Calculated properties

With WC, we obtain for ordered Rb$_{1.5}$K$_{0.5}$S [P$\bar{4}$m2] a cell volume V of 220.1 Å³ and a number of atoms in the cell of 6.
Calculations on stannite Cu$_2$ZnSiTe$_4$ with PBEsol yield a unit cell volume (16 atoms) of 416.7 Å³.
Calculations on Nb$_2$MnB$_2$ [P4/mbm] with r2SCAN yield a unit-cell volume of 115.2 Å³ and a number of atoms in the cell of 10.
Calculations on Rb$_2$SCl$_4$Br$_2$ [I4/mmm] with HSE06 yield a cell volume V (Z = 2) of 541.0 Å³ and a volume per atom of 30.06 Å³.
With r²SCAN+rVV10, we obtain for LiCe$_2$Br$_6$ [C2/m] a volume of the unit cell (Z = 2) of 554.6 Å³.
Calculations on Y$_2$Au$_2$Ga [Cmmm] with r²SCAN+SOC yield a volume of the unit cell (10 atoms) of 221.0 Å³.
With r2SCAN, we obtain for RbKNiP$_2$ [Cmcm] a unit-cell volume of 503.8 Å³, a number of atoms in the cell of 20 and a volume per atom of 25.19 Å³.
With rVV10, we obtain for HfPd$_2$Au [I4/mmm] a cell volume of 138.3 Å³ and a number of atoms in the cell of 8.
With HSE06, we obtain for Na$_2$Hf$_3$O$_6$(O$_2$) [C2/m] a unit cell volume of 815.9 Å³ and a number of formula units Z of 4.
With r2SCAN, we obtain for TlCeNbO$_5$ [C2/c] a cell volume V (32 atoms) of 585.0 Å³.
With SevenNet-0+D3(BJ) (machine-learned potential), we obtain for Sb4Se5S [Pmn21] a unit-cell volume of 514.9 Å³ and a number of formula units Z of 2.
With r2SCAN, we obtain for BaCo$_2$Si$_2$ [I4/mmm] a volume of the unit cell of 186.8 Å³, a number of formula units Z of 2 and a volume per atom of 18.68 Å³.
Calculations on Y2Pd2O5 [P42/m] with SevenNet-0 (machine-learned potential) yield a unit cell volume (18 atoms) of 231.1 Å³.
Calculations on CuInSeS [Cc] with LDA yield a unit-cell volume of 350.2 Å³, a number of formula units Z of 4 and a volume per atom of 21.89 Å³.
Calculations on CaAl$_4$ON$_4$ [R3m] with r2SCAN yield a cell volume V (hexagonal axes, Z = 3) of 333.0 Å³.
With PBE, we obtain for SnGe$_3$Te$_4$ [Cmmm] a conventional cell volume of 456.8 Å³, a number of formula units Z of 2 and a volume per atom of 28.55 Å³.